DFT results

B4P3TiV4 [P3m1, No. 156] by r2SCAN+rVV10 → volume of the conventional unit cell (12 atoms) 126.1 Å³
ordered NaBr0.5Cl0.5 [P4/mmm, No. 123] by DFT-PBEsol → volume of the conventional unit cell 95.83 Å³, number of atoms in the cell 4
Ba2CdGe4SiSr [Cm, No. 8] by PET-MAD-S 1.6 (machine-learned potential) → volume of the conventional unit cell 478.3 Å³, number of formula units Z 2
copper cobaltite (CuCo2O4) [R3m, No. 160] by DFT-PBEsol → volume of the conventional unit cell (hexagonal axes) 389.5 Å³, number of atoms in the cell 42
Al2Os3Th [P6/mmm, No. 191] by DFT-r2SCAN → volume of the conventional unit cell (Z = 1) 104.8 Å³, volume per atom 17.47 Å³
ordered Sc3PSe1.5S0.5 [C2/m, No. 12] by DFT-r2SCAN → volume of the conventional unit cell (24 atoms) 466.1 Å³
Pb4ZrO6 [R-3c] by SevenNet-l3i5 (machine-learned potential) → volume of the conventional unit cell (hexagonal axes, Z = 6) 1128 Å³, volume per atom 17.09 Å³
ordered Zn0.5Cd0.5S0.25Se0.75 [P-421m, No. 113] by SevenNet-0+D3(BJ) (machine-learned potential) → volume of the conventional unit cell (16 atoms) 395.2 Å³
MoTaTe4 [P-6m2, No. 187] by rev-vdW-DF2 → volume of the conventional unit cell (6 atoms) 156.4 Å³
Hf2S2Se [Immm, No. 71] by DFT-r2SCAN → volume of the conventional unit cell 207.8 Å³, number of formula units Z 2
tetragonal KN3 [I4/mcm] by r2SCAN+D3(BJ) → volume of the conventional unit cell 253.6 Å³, number of atoms in the cell 16, volume per atom 15.85 Å³
Fr3CsPt2H4 [Amm2] by r2SCAN+SOC → volume of the conventional unit cell (20 atoms) 546.2 Å³
La4SbTe7 [P-4m2, No. 115] by DFT-PBEsol → volume of the conventional unit cell 365.9 Å³, number of formula units Z 1
SeTe3W2 [Pmm2, No. 25] by rev-vdW-DF2 → volume of the conventional unit cell 291.7 Å³, number of formula units Z 2, volume per atom 24.31 Å³
Br2Li4NNa [R-3m, No. 166] by r2SCAN+D3(BJ)-ATM → volume of the conventional unit cell (hexagonal axes) 387.2 Å³, number of atoms in the cell 24
AlBeInS4 [I-4, No. 82] by DFT-r2SCAN → volume of the conventional unit cell 291.2 Å³, number of atoms in the cell 14, volume per atom 20.80 Å³
gallium(III) oxide (Ga2O3) [Cc, No. 9] by r2SCAN+rVV10 → volume of the conventional unit cell 271.0 Å³, number of atoms in the cell 20
Mg3Pd3Ga2 [Cmcm] by DFT-PBEsol → volume of the conventional unit cell 538.4 Å³, number of atoms in the cell 32
Sr2ScTaO6 [I4/m] by DFT-r2SCAN → volume of the conventional unit cell 261.8 Å³, number of atoms in the cell 20
Br6Rb2Zr [Fm-3m, No. 225] by DFT-HSE06 → volume of the conventional unit cell 1300 Å³, number of atoms in the cell 36
BO3Rh [R-3c, No. 167] by DFT (LDA) → volume of the conventional unit cell (hexagonal axes) 258.7 Å³, number of formula units Z 6
CuGa2InO4 [P-6m2, No. 187] by DFT-r2SCAN → volume of the conventional unit cell (Z = 1) 94.13 Å³
Hf2Sb3Te [Cm] by r2SCAN+rVV10 → volume of the conventional unit cell 294.6 Å³, number of formula units Z 2
LuSbSe [I4/mmm, No. 139] by DFT (LDA) → volume of the conventional unit cell (12 atoms) 278.0 Å³